formula  space group  method  magnetic moment [μB/formula unit]
Ba2Ti5HO9  P4/mmm, No. 123  DFT-r2SCAN  0.00